{"compound": "Rb3ClF2", "space_group": "Immm, orthorhombic", "method": "HSE06", "calculated VBM–CBM gap [eV]": 6.4}
{"compound": "rubidium cerium bismuth telluride Rb3CeBi2Te6", "space_group": "C2/m, monoclinic", "method": "HSE06", "calculated direct band gap [eV]": 2.41}
{"compound": "Ti-Pd-Cu compound TiPdCu2", "space_group": "Pmmn, orthorhombic", "method": "r2SCAN", "interband contribution to ε2 at 3 eV": 20, "interband contribution to ε2 at 5 eV": 7.2}
{"compound": "Zr-Pt-Zn compound ZrPtZn", "space_group": "Cmcm, orthorhombic", "method": "r2SCAN", "calculated density [g cm⁻³]": 11.20, "formation energy ΔEcp relative to the most competing phases [meV/atom]": -40, "E_coh [eV atom⁻¹]": 5.19, "density of states at the Fermi level [per eV per atom]": 0.53}
{"compound": "magnesium oxide MgO", "space_group": "Fm-3m, cubic", "system": "substitutional N impurity at the O site", "method": "HSE06", "remark": "shallow levels aren't counted", "lower limit of the stable charge-state range [e]": -1}
{"compound": "Sc2SeS2", "space_group": "Immm, orthorhombic", "method": "r2SCAN with spin–orbit coupling", "intrinsic σ/τ along the a axis at 900 K [×10¹⁸ per Ω m s]": 0.00082, "undoped electrical conductivity over relaxation time along the b axis at 900 K [×10¹⁸ per Ω m s]": 0.00030, "σc/τ (undoped, 900 K) [×10¹⁸ per Ω m s]": 0.00061}
{"compound": "Rb2In2B2P4O16(OH)2", "space_group": "P-1, triclinic", "method": "r2SCAN", "shear elastic modulus [GPa]": 32.2, "tensile modulus [GPa]": 82.5, "Poisson's coefficient ν": 0.28, "calculated density [g cm⁻³]": 3.72, "bulk modulus (K) [GPa]": 60.1, "Ranganathan–Ostoja-Starzewski anisotropy index": 1.0}
{"compound": "Mg-Zr-Cu compound MgZr3Cu4", "space_group": "I4/mmm, tetragonal", "method": "r2SCAN", "total magnetic moment per atom [μB per atom]": 0.2}